CrPd<sub>5</sub>Cu<sub>2</sub> in I4/mmm, tetragonal; PBEsol (remark: not the ground state); volume of the unit cell (Z = 2) 217.2 Å³
TiTe<sub>3</sub> in P4/mmm, tetragonal; r2SCAN; unit-cell volume (4 atoms) 115.5 Å³
rhombohedral ZnIn2S4 in R3m; rVV10; conventional cell volume (hexagonal axes) 499.6 Å³; number of formula units Z 3
β-pyrochlore CsOs<sub>2</sub>O<sub>6</sub>; PBE; unit cell volume (72 atoms) 1075 Å³
RbMnSe<sub>2</sub> in I-4m2, tetragonal; r2SCAN+rVV10; volume of the conventional unit cell 221.4 Å³; number of atoms in the cell 8; volume per atom 27.68 Å³
cubic SrTiO3 in Pm-3m; AM05; volume of the unit cell 59.52 Å³; number of atoms in the cell 5; volume per atom 11.90 Å³
AuAlSi2 in P21/m; r2SCAN; unit cell volume 918.7 Å³; number of formula units Z 12; volume per atom 19.14 Å³
Ba<sub>3</sub>Lu<sub>4</sub>O<sub>9</sub> in R3, rhombohedral; HSE06; cell volume (hexagonal axes) 779.0 Å³; number of formula units Z 3; volume per atom 16.23 Å³